DFT results

ErRhSn (P-62m) | DFT-r2SCAN (remark: metallic, and in good metals electrons carry most of the heat) | bulk-to-shear modulus ratio: 2.52 | longitudinal sound velocity: 4.18 km/s | transverse elastic wave velocity vt: 2.13 km/s | average sound speed v_avg: 2.39 km/s | Debye temperature (ΘD): 260 K | amorphous limit of the lattice thermal conductivity: 0.63 W m⁻¹ K⁻¹
monoclinic Y3Pd2Au (No. 11) | DFT-r2SCAN (remark: metallic, and in good metals electrons carry most of the heat) | bulk-to-shear modulus ratio: 3.24 | longitudinal sound velocity: 3.93 km/s | transverse elastic wave velocity vt: 1.84 km/s | average sound speed v_avg: 2.07 km/s | Debye temperature (ΘD): 217 K | amorphous limit of the lattice thermal conductivity: 0.53 W m⁻¹ K⁻¹
tetragonal Cs3LaI6 (No. 84) | r2SCAN+rVV10 | bulk-to-shear modulus ratio: 1.96 | longitudinal sound velocity: 2.19 km/s | transverse elastic wave velocity vt: 1.21 km/s | average sound speed v_avg: 1.34 km/s | Debye temperature (ΘD): 110 K | amorphous limit of the lattice thermal conductivity: 0.19 W m⁻¹ K⁻¹
monoclinic MnNbVO6 (No. 8) | r2SCAN+U | bulk-to-shear modulus ratio: 2.14 | longitudinal sound velocity: 6.21 km/s | transverse elastic wave velocity vt: 3.33 km/s | average sound speed v_avg: 3.72 km/s | Debye temperature (ΘD): 484 K | amorphous limit of the lattice thermal conductivity: 1.4 W m⁻¹ K⁻¹
LiPd7 (Fm-3m) | DFT-r2SCAN (remark: metallic, and in good metals electrons carry most of the heat) | bulk-to-shear modulus ratio: 2.76 | longitudinal sound velocity: 4.73 km/s | transverse elastic wave velocity vt: 2.34 km/s | average sound speed v_avg: 2.62 km/s | Debye temperature (ΘD): 320 K | amorphous limit of the lattice thermal conductivity: 0.88 W m⁻¹ K⁻¹
monoclinic Bi2GeO5 (No. 8) | DFT-r2SCAN | bulk-to-shear modulus ratio: 2.31 | longitudinal sound velocity: 3.15 km/s | transverse elastic wave velocity vt: 1.65 km/s | average sound speed v_avg: 1.85 km/s | Debye temperature (ΘD): 217 K | amorphous limit of the lattice thermal conductivity: 0.56 W m⁻¹ K⁻¹
monoclinic Bi5CuS8 (No. 5) | DFT-r2SCAN | bulk-to-shear modulus ratio: 1.97 | longitudinal sound velocity: 3.37 km/s | transverse elastic wave velocity vt: 1.85 km/s | average sound speed v_avg: 2.06 km/s | Debye temperature (ΘD): 211 K | amorphous limit of the lattice thermal conductivity: 0.46 W m⁻¹ K⁻¹
La2FeSn4 (Amm2) | DFT-r2SCAN (remark: metallic, and in good metals electrons carry most of the heat) | bulk-to-shear modulus ratio: 1.69 | longitudinal sound velocity: 3.87 km/s | transverse elastic wave velocity vt: 2.22 km/s | average sound speed v_avg: 2.47 km/s | Debye temperature (ΘD): 245 K | amorphous limit of the lattice thermal conductivity: 0.51 W m⁻¹ K⁻¹
cubic Ba3SiO (No. 221) | r2SCAN+rVV10 | bulk-to-shear modulus ratio: 1.54 | longitudinal sound velocity: 4.11 km/s | transverse elastic wave velocity vt: 2.42 km/s | average sound speed v_avg: 2.68 km/s | Debye temperature (ΘD): 256 K | amorphous limit of the lattice thermal conductivity: 0.51 W m⁻¹ K⁻¹
hexagonal NaGaGe (No. 194) | DFT-r2SCAN | bulk-to-shear modulus ratio: 1.46 | longitudinal sound velocity: 4.25 km/s | transverse elastic wave velocity vt: 2.54 km/s | average sound speed v_avg: 2.81 km/s | Debye temperature (ΘD): 293 K | amorphous limit of the lattice thermal conductivity: 0.63 W m⁻¹ K⁻¹
orthorhombic Ta2NiP (No. 38) | DFT-r2SCAN (remark: metallic, and in good metals electrons carry most of the heat) | bulk-to-shear modulus ratio: 2.16 | longitudinal sound velocity: 5.51 km/s | transverse elastic wave velocity vt: 2.95 km/s | average sound speed v_avg: 3.29 km/s | Debye temperature (ΘD): 404 K | amorphous limit of the lattice thermal conductivity: 1.1 W m⁻¹ K⁻¹
Sr2LaMoO6 (P21/c) | r2SCAN+U | bulk-to-shear modulus ratio: 2.43 | longitudinal sound velocity: 5.95 km/s | transverse elastic wave velocity vt: 3.07 km/s | average sound speed v_avg: 3.43 km/s | Debye temperature (ΘD): 415 K | amorphous limit of the lattice thermal conductivity: 1.1 W m⁻¹ K⁻¹
orthorhombic TiNiP2 (No. 62) | DFT-r2SCAN (remark: metallic, and in good metals electrons carry most of the heat) | bulk-to-shear modulus ratio: 1.62 | longitudinal sound velocity: 7.29 km/s | transverse elastic wave velocity vt: 4.24 km/s | average sound speed v_avg: 4.70 km/s | Debye temperature (ΘD): 592 K | amorphous limit of the lattice thermal conductivity: 1.6 W m⁻¹ K⁻¹
triclinic Zr6ZnN (No. 2) | DFT-r2SCAN (remark: metallic, and in good metals electrons carry most of the heat) | bulk-to-shear modulus ratio: 2.18 | longitudinal sound velocity: 5.13 km/s | transverse elastic wave velocity vt: 2.74 km/s | average sound speed v_avg: 3.06 km/s | Debye temperature (ΘD): 337 K | amorphous limit of the lattice thermal conductivity: 0.81 W m⁻¹ K⁻¹
GeSb2Se4 (R3m) | r2SCAN+rVV10 | bulk-to-shear modulus ratio: 1.58 | longitudinal sound velocity: 3.42 km/s | transverse elastic wave velocity vt: 2.00 km/s | average sound speed v_avg: 2.22 km/s | Debye temperature (ΘD): 223 K | amorphous limit of the lattice thermal conductivity: 0.47 W m⁻¹ K⁻¹
tetragonal Ca5Zn2Ga (No. 140) | DFT-r2SCAN (remark: metallic, and in good metals electrons carry most of the heat) | bulk-to-shear modulus ratio: 1.84 | longitudinal sound velocity: 4.37 km/s | transverse elastic wave velocity vt: 2.45 km/s | average sound speed v_avg: 2.73 km/s | Debye temperature (ΘD): 264 K | amorphous limit of the lattice thermal conductivity: 0.55 W m⁻¹ K⁻¹
orthorhombic CaTiN2 (No. 59) | DFT-r2SCAN | bulk-to-shear modulus ratio: 2.22 | longitudinal sound velocity: 7.62 km/s | transverse elastic wave velocity vt: 4.04 km/s | average sound speed v_avg: 4.52 km/s | Debye temperature (ΘD): 567 K | amorphous limit of the lattice thermal conductivity: 1.6 W m⁻¹ K⁻¹
Ta4Co2C (Fd-3m) | DFT-r2SCAN (remark: metallic, and in good metals electrons carry most of the heat) | bulk-to-shear modulus ratio: 1.95 | longitudinal sound velocity: 5.36 km/s | transverse elastic wave velocity vt: 2.96 km/s | average sound speed v_avg: 3.30 km/s | Debye temperature (ΘD): 407 K | amorphous limit of the lattice thermal conductivity: 1.1 W m⁻¹ K⁻¹
orthorhombic CaSn4Te5 (No. 71) | r2SCAN+rVV10 | bulk-to-shear modulus ratio: 1.62 | longitudinal sound velocity: 3.74 km/s | transverse elastic wave velocity vt: 2.18 km/s | average sound speed v_avg: 2.41 km/s | Debye temperature (ΘD): 227 K | amorphous limit of the lattice thermal conductivity: 0.45 W m⁻¹ K⁻¹
rhombohedral ordered MgTe0.5Se0.5 (No. 166) | DFT-r2SCAN | bulk-to-shear modulus ratio: 1.48 | longitudinal sound velocity: 4.88 km/s | transverse elastic wave velocity vt: 2.91 km/s | average sound speed v_avg: 3.22 km/s | Debye temperature (ΘD): 336 K | amorphous limit of the lattice thermal conductivity: 0.73 W m⁻¹ K⁻¹
trigonal CaLaAu2Zn2 (No. 164) | DFT-r2SCAN (remark: metallic, and in good metals electrons carry most of the heat) | bulk-to-shear modulus ratio: 3.82 | longitudinal sound velocity: 3.12 km/s | transverse elastic wave velocity vt: 1.37 km/s | average sound speed v_avg: 1.55 km/s | Debye temperature (ΘD): 163 K | amorphous limit of the lattice thermal conductivity: 0.41 W m⁻¹ K⁻¹
tetragonal Zr2NiRuBi2 (No. 122) | DFT-r2SCAN | bulk-to-shear modulus ratio: 2.09 | longitudinal sound velocity: 4.57 km/s | transverse elastic wave velocity vt: 2.47 km/s | average sound speed v_avg: 2.75 km/s | Debye temperature (ΘD): 296 K | amorphous limit of the lattice thermal conductivity: 0.69 W m⁻¹ K⁻¹
tetragonal ScHf2P2 (No. 127) | DFT-r2SCAN (remark: metallic, and in good metals electrons carry most of the heat) | bulk-to-shear modulus ratio: 1.43 | longitudinal sound velocity: 5.47 km/s | transverse elastic wave velocity vt: 3.29 km/s | average sound speed v_avg: 3.64 km/s | Debye temperature (ΘD): 419 K | amorphous limit of the lattice thermal conductivity: 1.0 W m⁻¹ K⁻¹
Ba3WO6 (P21/c) | DFT-r2SCAN | bulk-to-shear modulus ratio: 3.25 | longitudinal sound velocity: 4.66 km/s | transverse elastic wave velocity vt: 2.18 km/s | average sound speed v_avg: 2.45 km/s | Debye temperature (ΘD): 284 K | amorphous limit of the lattice thermal conductivity: 0.76 W m⁻¹ K⁻¹
tetragonal CaRhPN (No. 129) | DFT-r2SCAN (remark: metallic, and in good metals electrons carry most of the heat) | bulk-to-shear modulus ratio: 1.86 | longitudinal sound velocity: 6.86 km/s | transverse elastic wave velocity vt: 3.84 km/s | average sound speed v_avg: 4.28 km/s | Debye temperature (ΘD): 517 K | amorphous limit of the lattice thermal conductivity: 1.3 W m⁻¹ K⁻¹
orthorhombic ZnCrTiS4 (No. 74) | DFT-r2SCAN | bulk-to-shear modulus ratio: 2.28 | longitudinal sound velocity: 6.15 km/s | transverse elastic wave velocity vt: 3.24 km/s | average sound speed v_avg: 3.62 km/s | Debye temperature (ΘD): 408 K | amorphous limit of the lattice thermal conductivity: 1.0 W m⁻¹ K⁻¹
rhombohedral potassium lanthanum sulfide (No. 166) | r2SCAN+rVV10 | bulk-to-shear modulus ratio: 1.64 | longitudinal sound velocity: 4.68 km/s | transverse elastic wave velocity vt: 2.71 km/s | average sound speed v_avg: 3.01 km/s | Debye temperature (ΘD): 293 K | amorphous limit of the lattice thermal conductivity: 0.60 W m⁻¹ K⁻¹
cubic magnesium selenide (No. 223) | r2SCAN+rVV10 | bulk-to-shear modulus ratio: 4.26 | longitudinal sound velocity: 4.44 km/s | transverse elastic wave velocity vt: 1.88 km/s | average sound speed v_avg: 2.12 km/s | Debye temperature (ΘD): 199 K | amorphous limit of the lattice thermal conductivity: 0.45 W m⁻¹ K⁻¹
rhombohedral CoPt3Se8 (No. 166) | r2SCAN+rVV10 (remark: metallic, and in good metals electrons carry most of the heat) | bulk-to-shear modulus ratio: 3.31 | longitudinal sound velocity: 3.01 km/s | transverse elastic wave velocity vt: 1.40 km/s | average sound speed v_avg: 1.57 km/s | Debye temperature (ΘD): 169 K | amorphous limit of the lattice thermal conductivity: 0.42 W m⁻¹ K⁻¹
monoclinic Rb2C6O4Br2·2H2O (No. 14) | r2SCAN+rVV10 | bulk-to-shear modulus ratio: 2.03 | longitudinal sound velocity: 3.49 km/s | transverse elastic wave velocity vt: 1.90 km/s | average sound speed v_avg: 2.12 km/s | Debye temperature (ΘD): 264 K | amorphous limit of the lattice thermal conductivity: 0.71 W m⁻¹ K⁻¹
orthorhombic MgNiGa (No. 74) | DFT-r2SCAN (remark: metallic, and in good metals electrons carry most of the heat) | bulk-to-shear modulus ratio: 1.62 | longitudinal sound velocity: 5.87 km/s | transverse elastic wave velocity vt: 3.42 km/s | average sound speed v_avg: 3.79 km/s | Debye temperature (ΘD): 464 K | amorphous limit of the lattice thermal conductivity: 1.2 W m⁻¹ K⁻¹
rhombohedral Ti6Cr7 (No. 166) | DFT-r2SCAN (remark: metallic, and in good metals electrons carry most of the heat) | bulk-to-shear modulus ratio: 3.94 | longitudinal sound velocity: 5.75 km/s | transverse elastic wave velocity vt: 2.51 km/s | average sound speed v_avg: 2.83 km/s | Debye temperature (ΘD): 351 K | amorphous limit of the lattice thermal conductivity: 1.0 W m⁻¹ K⁻¹